DFT results

Calculations on LaNi2O3(NO2) (P21) with r2SCAN+U yield an energy of formation of -1.65 eV per atom.

Calculations on Rb6US6 (R-3, #148) with r2SCAN+rVV10 yield an energy of formation of -1.46 eV per atom.

Calculations on Sr$_3$Hg$_2$Sb$_4$ (No. 12) with r2SCAN+rVV10 yield an energy of formation of -0.82 eV per atom.

Calculations on CaCdF4 (P4/mmm) with r²SCAN yield an energy of formation of -3.37 eV per atom.

Calculations on CsRbNa2Cd2O4 (Cm) with GGA-PBEsol yield an energy of formation of -1.16 eV per atom.

Calculations on cyanospinel potassium tetracyanocadmate with r²SCAN yield an energy of formation of -0.12 eV per atom.

Calculations on ordered In$_{0.6}$Al$_{0.4}$As (No. 166) with GGA-PBEsol yield an energy of formation of -0.12 eV per atom.

With r²SCAN, we obtain for NbMoIr$_2$Co$_4$ (No. 65) (remark: doubtful: it includes the strain energy of another functional's geometry) an energy of formation of -0.14 eV per atom.

With DFT-LDA, we obtain for TiTa$_2$W$_3$ (No. 35) an energy of formation of -0.02 eV per atom.

With r²SCAN, we obtain for CsK$_3$ZnO$_3$ (No. 9) an energy of formation of -1.35 eV per atom.

Calculations on SrCuSi$_2$ (No. 63) with r2SCAN+SOC (remark: doubtful: it includes the strain energy of another functional's geometry) yield an energy of formation of -0.38 eV per atom.

With r2SCAN+U, we obtain for NaTl$_2$NpCl$_6$ (No. 12) an energy of formation of -1.86 eV per atom.

With SevenNet-l3i5+D3(BJ) (machine-learned potential), we obtain for LuGeNO2 (Imma) an energy of formation of -1.90 eV per atom.

With HSE, we obtain for thenardite (sodium sulphate) an energy of formation of -1.88 eV per atom. As measured, it has a formation enthalpy of -2.0499 eV/atom (298 K).

With RPA@r2SCAN, we obtain for Zr$_2$WAl (No. 123) an energy of formation of -0.19 eV per atom.

Calculations on UZr$_2$TaC$_4$ (No. 160) with r²SCAN yield an energy of formation of -0.77 eV per atom.

With r2SCAN+rVV10, we obtain for Rb2Ac2PaS6 (C2/m) an energy of formation of -2.08 eV per atom.

With r2SCAN+D3(BJ)-ATM, we obtain for ordered Hg$_{0.5}$Zn$_{0.5}$Se$_{0.75}$S$_{0.25}$ (No. 5) an energy of formation of -0.56 eV per atom.

Calculations on Cu2MgMn3O8 (P4332) with r²SCAN yield an energy of formation of -1.88 eV per atom.

With TPSS, we obtain for Sc2InAlN4 (Cmmm) (remark: doubtful: it includes the strain energy of another functional's geometry) an energy of formation of -1.18 eV per atom.

Calculations on V$_2$PdAuNi$_8$ (No. 115) with r²SCAN (remark: doubtful: it includes the strain energy of another functional's geometry) yield an energy of formation of -0.07 eV per atom.

Calculations on Cs2HfO3 (Cmcm) with r2SCAN+rVV10 yield an energy of formation of -2.76 eV per atom.

Calculations on Y$_2$MnCoSi$_2$C (No. 8) with r²SCAN yield an energy of formation of -0.66 eV per atom.

With r²SCAN, we obtain for La$_6$RhIrIn$_2$ (No. 148) an energy of formation of -0.60 eV per atom.